Calculated properties

Within r2SCAN meta-GGA, Zr2Co3 [Cmce] is found to have a unit-cell volume (20 atoms) of 306.6 Å³ and a volume per atom of 15.33 Å³.
Sr3AsSb [Pmmn] was studied in PET-OMAD-S+D3(BJ) (machine-learned potential), where its unit-cell volume (Z = 2) equals 326.9 Å³.
AlScIn2N4 [No. 6] was studied in GGA-PBEsol, where its cell volume V (8 atoms) equals 110.6 Å³ and its volume per atom equals 13.82 Å³.
Within r²SCAN+D4, Cd3Cs2Te4 [No. 72] is found to have a volume of the unit cell (Z = 4) of 1391 Å³.
Ni2AsI [No. 160] was studied in PET-OMat-S (machine-learned potential), where its unit cell volume (hexagonal axes, 12 atoms) equals 255.0 Å³ and its volume per atom equals 21.25 Å³.
B1 CaO was studied in AFQMC, where its unit cell volume (8 atoms) equals 111.1 Å³.
Within GGA-PBEsol, Ti6O [No. 162] is found to have a conventional cell volume of 103.7 Å³ and a number of atoms in the cell of 7.
Within r2SCAN meta-GGA, AgYS2 [No. 10] is found to have a volume of the conventional unit cell (Z = 2) of 186.9 Å³.
Cd5S3Se2 [No. 119] was studied in r2SCAN meta-GGA, where its cell volume V equals 535.4 Å³ and its number of formula units Z equals 2.
BeCN2 [No. 217] was studied in GGA-PBE, where its unit-cell volume (32 atoms) equals 553.6 Å³.
CuGeO2 [No. 129] was studied in rev-vdW-DF2, where its unit cell volume equals 107.4 Å³, its number of atoms in the cell equals 8 and its volume per atom equals 13.42 Å³.
2H-WS2 [No. 194] was studied in optB86b-vdW, where its volume of the unit cell equals 108.0 Å³ and its number of atoms in the cell equals 6.
Within r2SCAN meta-GGA, InPd6Mn5 [No. 10] is found to have a unit cell volume (12 atoms) of 183.1 Å³.
Within r2SCAN meta-GGA, SrBa [No. 221] is found to have a unit cell volume of 121.1 Å³ and a number of formula units Z of 1.
GaCuSr [No. 129] was studied in HSE06 hybrid DFT, where its volume of the unit cell (Z = 2) equals 145.5 Å³.
ferrite (Fe) was studied in MS2, where its conventional cell volume equals 21.70 Å³ and its number of atoms in the cell equals 2.
Pd2PtCoSi4 [No. 6] was studied in MACE-MPA-0 (machine-learned potential), where its volume of the conventional unit cell equals 113.0 Å³, its number of formula units Z equals 1 and its volume per atom equals 14.13 Å³.
Within r2SCAN meta-GGA, Hf3TiAs4 [P3m1] is found to have a conventional cell volume of 153.3 Å³ and a number of formula units Z of 1.
Li32MnTa31O64 [P-6m2] was studied in r2SCAN meta-GGA, where its cell volume (128 atoms) equals 1212 Å³.
Within DFT-LDA, BaSrCu3O5 [Amm2] is found to have a unit cell volume (Z = 2) of 269.9 Å³ and a volume per atom of 13.50 Å³.
Ba3GeCl2 [Pnma] was studied in HSEsol, where its cell volume (Z = 4) equals 863.8 Å³.
Within rev-vdW-DF2, MoTe4Br [P-1] is found to have a volume of the conventional unit cell of 363.0 Å³ and a number of atoms in the cell of 12.
WSr3S6 [No. 12] was studied in SevenNet-0 (machine-learned potential), where its unit cell volume equals 515.0 Å³ and its number of formula units Z equals 2.
ScBN2 [No. 51] was studied in rev-vdW-DF2, where its unit cell volume equals 79.96 Å³, its number of formula units Z equals 2 and its volume per atom equals 9.995 Å³.